Compound & Symmetry & Functional & Remark & Highest Γ-point phonon frequency [cm^-1] \\
\hline
NaIrS$_2$ & R$\bar{3}$m & DFT-PBEsol & without LO-TO splitting & 343 \\